According to r²SCAN, tetragonal Ba₅Zn (No. 123) has a field gradient Vzz (Zn) of 0.72 ×10²¹ V/m², a field gradient's asymmetry (Zn) of 0.00, a quadrupole coupling size (Zn) of 2.13 MHz and a highest NQR line (Zn) of 0.640 MHz.
At the r²SCAN level, MnZr2TiS6 (R3) shows a states at the Fermi level of 0.19 per eV per atom.
At the r2SCAN+U+rVV10 shifted to the HSE06 gap level, Na2LiCrBr6 (R3) shows a refractive index at long wavelengths of 1.85, an electronic permittivity of 3.43, a refractive index at 589 nm of 1.92, a birefringence at long wavelengths of 0.017, a birefringence at 589 nm of 0.023 and a Abbe number of 14.
According to r2SCAN with HSE06 band edges, Mg on Ga's site in BaGa(BO3)F2 (P63/m) (remark: further charges may be stable) has a zero phonon line (electron capture at charge 0) of 5.08 eV, a relaxation energy (electron capture at charge 0) of 1.51 eV, a mean phonon energy (electron capture at charge 0) of 83 meV, a lower bound on the Huang Rhys factor (electron capture at charge 0) of 18.3, a classical barrier to nonradiative capture (electron capture at charge 0) of 2.11 eV and an emission peak if radiative (electron capture at charge 0) of 3.57 eV.